compound; case; functional; remark; substitution energy [eV]
gamma titanium aluminide; germanium-on-aluminum substitution, 1 out of 16; TM; doubtful: it includes the strain energy of another functional's geometry; -0.59
1T-titanium diselenide; lead-on-titanium substitution, 1 out of 9; vdW-DF-C09; doubtful: it includes the strain energy of another functional's geometry; 4.22